Calculated properties

crystal; space group; case; functional; remark; electronic specific heat coefficient [mJ/(mol K²)]
Mo-Au compound Mo3Au; Pm-3n, No. 223; -; PBEsol+DMFT; -; 7.708
D022 VPd3; -; (100) slab, t_film = 7.6 Å; PBEsol+DMFT; not the ground state; 29.544
Sc-Co-Ni-Pt compound Sc6Co2Ni3Pt; I4mm, No. 107; -; PBEsol+DMFT; -; 27.83
Rh2Pt3; R-3m; -; PBEsol+DMFT; -; 24.330
CoPd2Zn; P4mm; -0.75% biaxial strain in the (001) plane; PBEsol+DMFT; -; 84.80
Mo-Mn-Ga compound MoMn2Ga; Fm-3m, No. 225; -; PBEsol+DMFT; -; 52.72
vanadium tin platinum sulfide VSn2PtS8; P2/m, No. 10; uniaxial [100] strain of -1.2%; PBEsol+DMFT; -; 24.98
L10 VRh; -; -; PBEsol+DMFT; -; 7.272
Zr-Ti-Mn compound ZrTiMn4; F-43m, No. 216; -; PBEsol+DMFT; -; 48.750
Mo-Fe-Au compound MoFe4Au; F-43m, No. 216; +1% equibiaxial strain in (001); PBEsol+DMFT; -; 88.32
Y-Fe-Au compound Y2FeAu; P4/mmm, No. 123; +0.75% equibiaxial strain in (001); PBEsol+DMFT; -; 14.056
titanium oxide Ti6O; P-31m, No. 162; uniaxial [0001] strain of +3.6%; PBEsol+DMFT; -; 15.785
Rh-Sn-Pb compound Rh2Sn3Pb; Fmm2, No. 42; -; PBEsol+DMFT; -; 6.504
Pt4Ni3Ga; I4/mmm; -; PBEsol+DMFT; -; 48.624
Ir-Co-Al compound IrCoAl2; P4/mmm, No. 123; -; PBEsol+DMFT; -; 4.884
Fe4SeS5; C2, No. 5; -; PBEsol+DMFT; -; 9.92
Mn-Fe-Al compound MnFe4Al3; P4/mmm, No. 123; -; PBEsol+DMFT; -; 63.944
hafnium zirconium titanium oxide Hf4ZrTi3O4; Cm, No. 8; -; PBEsol+DMFT; -; 9.00
Mo-Zn compound MoZn6; Fm-3m, No. 225; -; PBEsol+DMFT; -; 15.120
Pt-Ni-Cu compound Pt4NiCu3; P4/mmm, No. 123; uniaxial [100] strain of -1.5%; PBEsol+DMFT; -; 35.088
Ir3Co; Pm-3m; -; PBEsol+DMFT; -; 17.216
strontium molybdenum tungsten oxide Sr2MoWO6; P-1, No. 2; -; PBEsol+DMFT; -; 24.00
Rh2CoSe6; C2/m; -; PBEsol+DMFT; -; 8.100
Pt-Ni compound Pt4Ni; I4/m, No. 87; (110) slab, t_film = 4.3 Å; PBEsol+DMFT; -; 44.955